First-principles data

LiCeUSe4 (Imma) by r2SCAN+rVV10 -> electron occupation of the 4p subshell per selenium atom 4.6, DOS-weighted average of E − E<sub>VBM</sub> over occupied Se 4p states -2.78 eV
antifluorite Li<sub>2</sub>O by PBEsol+D3(BJ) -> minimum optical phonon frequency ω<sub>min</sub> at the Γ point (imaginary modes negative) 495.6 cm⁻¹